Computed values

## C10H6Te2 (P-1), at 0.5 GPa
rVV10 results
hole mass (harmonic mean over directions): 1.345 m_e

## SrPdWO6 (P312)
r²SCAN results
powder d: 3.77 pm/V
largest d with pump and harmonic polarised alike: 5.46 pm/V
Miller ratio: 0.052 pm/V

## diamond (carbon), complex formed by aluminum on a lattice site and a carbon interstitial
HSE06 results
binding energy (positive if they attract) (Fermi level at mid-gap): 1.46 eV
binding energy (positive if they attract) (between neutral defects): 3.08 eV

## PrSbO4 (P2_1/c)
r²SCAN results
remark: 4f levels left out
gap slope with pressure: 36.8 meV/GPa
calculated gap slope with log volume: -5.56 eV
calculated least direct gap slope with log volume: -5.23 eV
hydrostatic bulk modulus: 151 GPa

## Ta2Ni9Ge (P4/mmm)
r²SCAN results
mean interband ε2 from 800 to 2500 nm: 42

## SrNi2Zn (R-3m)
r²SCAN results
bulk modulus: 70 GPa

## Tl5FeBr8 (I-4)
r²SCAN+U+rVV10 results
sizes of spin moments (with spin-orbit coupling, Fe): 3.88 μB

## Hf2ReRh (P4/mmm)
r²SCAN results
density of states within about 0.2 eV of the Fermi level: 0.297 states/eV per atom
shear modulus (Hill average): 92.58 GPa
Young's modulus (Hill average): 241.9 GPa
elastic constant C11: 364.5 GPa
elastic constant C12: 144.9 GPa
elastic constant C13: 122.4 GPa

## AlAs/Si0.125Ge0.875 on GaAs(110)
HSE06 + spin-orbit coupling results
remark: this method failed a lab check: barrier for electrons
electron barrier from the first layer into the second: -0.022 eV

## LaAg6Si2 (P4/mmm)
r²SCAN results
plasma frequency: 4.80 eV
rms Fermi velocity: 6.90 ×10⁵ m/s
resistivity times mean free path: 15.5 ×10⁻¹⁶ Ω m²
lowest plasma frequency: 4.54 eV
highest plasma frequency: 5.28 eV
resistivity times mean free path along best axis: 13.2 ×10⁻¹⁶ Ω m²

## Sc3Ir4In (R-3m)
r²SCAN results
mean Bader charge (Sc): 1.64 e
mean Bader charge (Ir): -1.41 e
mean Bader charge (In): 0.71 e

## AgZnGaS3 (Cm), silver-on-zinc antisite
HSE06 results
transition level above valence band (0/-1): 0.29 eV
transition level below conduction band (0/-1): 1.64 eV

## Ga2Ti5N3 (R-3m)
r²SCAN results
resistivity at 300 K (a): 52 μΩ cm
resistivity at 300 K (c): 72 μΩ cm

## AlIn2B3P3Sb3 (P31m)
PET-OMAD-S (machine-learned potential) results
formation energy: 0.1 eV per atom

## Ba2SrTeO6 (R-3), wavelength: 172
HSE06 results
refractive index at 172 nm on HSE06's bands: 2.40
birefringence at 172 nm on HSE06's bands: 0.087

## BaPt(BO3)2 (R-3), for T = 300 K
r²SCAN results
lattice thermal conductivity within one 100 nm grain (a): 5.5 W/(m K)
lattice thermal conductivity within one 100 nm grain (b): 5.5 W/(m K)
lattice thermal conductivity within one 100 nm grain (c): 2.7 W/(m K)